Q: What does DFT-r2SCAN give for As1 C1 Hf1 Ti1 (P-3m1, no. 164)?
A: The formation enthalpy is -1.03 eV per atom.

Task: estimate the DFT-r2SCAN result for Al1 Ga3 O3 (C2/m, no. 12).
Answer: formation enthalpy -1.88 eV per atom

Task: estimate the r2SCAN+rVV10 result for Cd1 P1 Sb1 Sn1 (I2_12_12_1, no. 24).
Answer: formation enthalpy -0.06 eV per atom

Task: estimate the DFT-r2SCAN result for B6 Ba1 (Pm-3m, no. 221).
Answer: formation enthalpy -0.50 eV per atom
When it is measured, the formation enthalpy is -79.6 kcal/mol (298 K).

Task: estimate the r2SCAN+SOC result for C1 Si1 Ti1 V1 (Pmm2, no. 25) (remark: doubtful: it includes the strain energy of another functional's geometry).
Answer: formation enthalpy -0.33 eV per atom

Task: estimate the r2SCAN+rVV10 result for ordered RhAs0.8P0.2 (Pnma, no. 62).
Answer: formation enthalpy -0.56 eV per atom

Q: What does MACE-MPA-0 (machine-learned potential) give for Hf4MoPd (P4/mmm)?
A: The formation enthalpy is -0.24 eV per atom.

Task: estimate the r2SCAN+U result for Ba1 Cu2 Ge2 O7 (Pnma, no. 62).
Answer: formation enthalpy -1.85 eV per atom

Task: estimate the DFT (LDA) result for ordered Hf0.75Zr0.25N (Cmmm, no. 65).
Answer: formation enthalpy -2.21 eV per atom

Task: estimate the DFT (LDA) result for Cr1 Cu1 Te2 (Cm, no. 8) (remark: not the ground state; doubtful: it includes the strain energy of another functional's geometry).
Answer: formation enthalpy 0.07 eV per atom

Task: estimate the DFT-HSE06 result for Ag6 Cs1 Rb1 S1 Te3 (Cm, no. 8).
Answer: formation enthalpy -0.49 eV per atom

Task: estimate the DFT-r2SCAN result for C1 Mo2 N1 Ta2 (P-3m1, no. 164).
Answer: formation enthalpy -0.43 eV per atom

Task: estimate the DFT-r2SCAN result for Ba3SnRuO7 (I4mm).
Answer: formation enthalpy -2.36 eV per atom

Task: estimate the DFT-PBEsol result for CuAg3Zn2Si2Te8 (C2).
Answer: formation enthalpy -0.11 eV per atom

Task: estimate the DFT-PBEsol result for Co3PtPdNi7 (Pmmm).
Answer: formation enthalpy 0.04 eV per atom

Q: What does DFT-r2SCAN give for Al2 Cu4 La3 (C2/m, no. 12)?
A: The formation enthalpy is -0.32 eV per atom.